r2SCAN+rVV10 run on NbSe5 (Cmcm) finished: bulk interlayer spacing = 6.80 Å, shortest interlayer contact = 3.83 Å
r2SCAN+rVV10 run on RhNi3Te8 (C2/m, monoclinic) finished: bulk interlayer spacing = 5.30 Å, shortest interlayer contact = 3.46 Å
r2SCAN+rVV10 run on SiSe2 (silicon diselenide) (P2_1/c, monoclinic) finished: bulk interlayer spacing = 5.99 Å, shortest interlayer contact = 3.58 Å
r2SCAN+rVV10 run on C9H4ClErN2O8 (P-1, triclinic) finished: bulk interlayer spacing = 10.15 Å, shortest interlayer contact = 2.10 Å